Calculated properties

## CaY2O4 (Fd-3m, cubic)
DFT-HSE06 results
theoretical lowest direct bandgap: 5.93 eV
ρ: 4.25 g/cm3
formation energy ΔEcp relative to the most competing phases: 43 meV per atom

## BaCuAgSnS3Se (P1, triclinic)
DFT-r2SCAN results
formation enthalpy: -0.93 eV per atom